| compound | functional | remark | result | measured |
|---|---|---|---|---|
| Al (111) contact to 1L GaSe | r2SCAN+rVV10 with HSE06 band edges | this method failed a lab check: a barrier's change between two contacts, against spectra | n-type Schottky barrier height 0.755 eV; p-type Schottky barrier height 2.23 eV | - |
| BePd on ZnO(10-10) | r2SCAN with HSE06 band edges | this method failed its lab check | n-type Schottky barrier height -0.53 eV; p-type Schottky barrier height 3.03 eV | - |
| Ca/AlSb (110) stack | r2SCAN with HSE06 band edges | this method failed a lab check: a barrier's change between two contacts on one III–V crystal; this method failed a lab check: a barrier's change between two nitrides or other such compounds on Si or Ge | n-type Schottky barrier height 0.63 eV; p-type Schottky barrier height 0.94 eV | - |
| In (101)/Ga₂O₃ (11−20) (corundum type) interface | r2SCAN+rVV10 with HSE06 band edges | - | n-type Schottky barrier height 0.39 eV | - |
| CuZn/ZnO (000-1) stack | r2SCAN with HSE06 band edges | this method failed its lab check | n-type Schottky barrier height -0.16 eV; p-type Schottky barrier height 2.66 eV | - |
| Zr₂Si/Ge (111) stack | r2SCAN with HSE06 band edges | - | n-type Schottky barrier height 0.54 eV; p-type Schottky barrier height 0.11 eV | - |
| MoSi₂/Si (111) stack | r2SCAN with HSE06 band edges | - | n-type Schottky barrier height 0.567 eV; p-type Schottky barrier height 0.552 eV | MoSi2 on Si: Schottky barrier for electrons 0.55 eV, Schottky barrier for holes 0.55 eV (p-type Si) |
| I4/mcm Ta2Ni(110) on Pnnm FeAs2(101) | r2SCAN+rVV10 with HSE06 band edges | this method failed a lab check: a barrier's change between two metals on one substrate | n-type Schottky barrier height 0.720 eV; p-type Schottky barrier height 0.604 eV | - |
| amorphous Si0.6Sn0.4O2 on GaN | r2SCAN with hybrid band edges | a learned potential made the glass; this method failed a lab check: barrier for electrons | conduction band offset (Si₀.₆Sn₀.₄O₂ relative to GaN) 0.167 eV | - |
| Ti (10-11) contact to 1L SnS | r2SCAN+rVV10 with HSE06 band edges | the sheet didn't stay whole; this method failed a lab check: a barrier's change between two contacts, against spectra | n-type Schottky barrier height 0.841 eV; p-type Schottky barrier height 1.30 eV | - |
| ZrRh₃/AlN (0001) stack | r2SCAN with HSE06 band edges | this method failed its lab check | n-type Schottky barrier height 3.17 eV; p-type Schottky barrier height 2.44 eV | - |
| NiAl/H-terminated diamond (111) stack | r2SCAN with HSE06 band edges | this method failed its lab check | n-type Schottky barrier height 4.78 eV; p-type Schottky barrier height 0.52 eV | - |
| Ni(001) on CaF2(110) (fluorite structure) | r2SCAN+rVV10 with HSE06 band edges | - | n-type Schottky barrier height 4.07 eV | - |
| C11b TaNi₂ (001)/rhombohedral Ba₃Nb₂O₈ (0001) contact | r2SCAN+rVV10 with HSE06 band edges | this method failed a lab check: a barrier's change between two metals on one substrate | n-type Schottky barrier height 1.80 eV; p-type Schottky barrier height 4.39 eV | - |
| TaN/In₂AsP (001) stack | r2SCAN with HSE06 band edges | this method failed a lab check: a barrier's change between two contacts on one III–V crystal; this method failed a lab check: a barrier's change between two nitrides or other such compounds on Si or Ge | n-type Schottky barrier height 0.06 eV; p-type Schottky barrier height 0.69 eV | - |
| Fm-3m ZrN(100) on F-43m ZnSe(110) | r2SCAN+rVV10 with HSE06 band edges | this method failed a lab check: a barrier's change between two metals on one substrate | n-type Schottky barrier height 0.55 eV; p-type Schottky barrier height 1.79 eV | - |
| Pm-3m MgAg(111) on R-3c Al2O3(0001) | r2SCAN+rVV10 with HSE06 band edges | this method failed a lab check: a barrier's change between two metals on one substrate | n-type Schottky barrier height 3.74 eV; p-type Schottky barrier height 4.46 eV | - |
| P21/m HfTe3(001) on Fm-3m CaTe(100) | r2SCAN+rVV10 with HSE06 band edges | this method failed a lab check: a barrier's change between two metals on one substrate | n-type Schottky barrier height 2.13 eV; p-type Schottky barrier height -0.10 eV | - |
| Y₃Au₂/ZnTe (110) stack | r2SCAN with HSE06 band edges | this method failed its lab check | n-type Schottky barrier height 0.72 eV; p-type Schottky barrier height 1.24 eV | - |
| ZrGa on ZnO(0001) | r2SCAN with HSE06 band edges | this method failed its lab check | n-type Schottky barrier height 0.05 eV; p-type Schottky barrier height 2.45 eV | - |
| cubic RhSi (110)/orthorhombic ZnCl₂ (010) contact | r2SCAN+rVV10 with HSE06 band edges | this method failed a lab check: a barrier's change between two metals on one substrate | n-type Schottky barrier height 2.45 eV; p-type Schottky barrier height 3.11 eV | - |
| I41md NbP(001) on C2/m In2Si2O7(010), fit 3 | r2SCAN+rVV10 with HSE06 band edges | this method failed a lab check: a barrier's change between two metals on one substrate | n-type Schottky barrier height 0.716 eV; p-type Schottky barrier height 4.06 eV | - |
| ScGa/3C-SiC (110) stack | r2SCAN with HSE06 band edges | this method failed its lab check | n-type Schottky barrier height 0.32 eV; p-type Schottky barrier height 1.90 eV | - |
| 1L MoTe₂/Ta₀.₆Si₀.₄O₂.₃ interface | r2SCAN with hybrid band edges | a learned potential made the glass; this method failed its lab check | conduction band offset (Ta₀.₆Si₀.₄O₂.₃ relative to MoTe₂) 0.659 eV; valence band offset (hole barrier) 4.347 eV | - |